First-principles data

At the PET-OMat-S (machine-learned potential) level, Ga2AlAsSb2 [I-4m2] shows a cell volume V (12 atoms) of 267.9 Å³.